* orthorhombic KO$_6$SbW (space group Cmc2$_1$, No. 36): r2SCAN magnetic moment 0.00 μB per formula unit
* K2MoF5 (space group P4/mmm): DSH (remark: not the ground state) magnetic moment 3.00 μB per formula unit
* monoclinic O$_4$Se$_2$Zn (space group C2, No. 5): r2SCAN+rVV10 magnetic moment 0.00 μB per formula unit
* monoclinic Ge$_2$O$_6$Ta (space group P2$_1$/c, No. 14): r2SCAN magnetic moment 0.00 μB per formula unit
* hexagonal C$_4$Ga$_4$Si (space group P6$_3$mc, No. 186): r2SCAN magnetic moment 0.00 μB per formula unit
* FeSO4 (space group Pnma): B3LYP (remark: in its own antiferromagnetic order) magnetic moment 0.00 μB per formula unit
* tetragonal FeGa$_4$In (space group I4/mcm, No. 140): vdW-DF2 (remark: another spin order may be lower) magnetic moment 1.73 μB per formula unit
* Si2Se3 (space group P-31m): r2SCAN magnetic moment 0.00 μB per formula unit
* hexagonal GdLaRu$_6$Sn$_4$ (space group P6/mmm, No. 191): PBEsol (remark: another spin order may be lower) magnetic moment 5.44 μB per formula unit
* trigonal Rh$_{12}$Si$_7$U$_2$ (space group P-3, No. 147): r2SCAN (remark: the magnetic order is undecided) magnetic moment 4.25 μB per formula unit
* orthorhombic BCoFe (space group Fmmm, No. 69): revPBE magnetic moment 2.74 μB per formula unit
* monoclinic Co$_4$Fe$_5$Ge (space group C2/m, No. 12): r2SCAN magnetic moment 20.6 μB per formula unit
* monoclinic N$_6$NbTi$_4$W (space group Cm, No. 8): r2SCAN magnetic moment 0.00 μB per formula unit
* tetragonal B$_2$CrO$_6$ (space group I4$_1$, No. 80): r2SCAN magnetic moment 0.00 μB per formula unit
* orthorhombic AlHTh (space group Cmcm, No. 63): r2SCAN+rVV10 magnetic moment 0.00 μB per formula unit
* Y2BiO5 (space group P1): r2SCAN+rVV10 magnetic moment 0.00 μB per formula unit
* monoclinic CuRbTe$_3$V (space group P2$_1$/m, No. 11): r2SCAN+rVV10 magnetic moment 0.00 μB per formula unit
* monoclinic AsCrS$_4$ (space group C2/m, No. 12): HSE06 (remark: other calculations of this phase find no net moment) magnetic moment 3.0 μB per formula unit
* tetragonal C$_4$CaCr$_4$ (space group I4/m, No. 87): revTPSS magnetic moment 2.13 μB per formula unit
* Co3Ni (space group Imm2): LDA magnetic moment 5.40 μB per formula unit
* NaCo2O4 (space group C2/m): r2SCAN+U magnetic moment 0.00 μB per formula unit
* CoCuAl2 (space group P4mm): LDA magnetic moment 0.48 μB per formula unit
* monoclinic Co$_3$Fe$_2$Pt$_4$ (space group C2/m, No. 12): PBEsol magnetic moment 12.35 μB per formula unit
* orthorhombic Cd$_2$La$_4$OsY$_2$ (space group Immm, No. 71): r2SCAN magnetic moment 0.00 μB per formula unit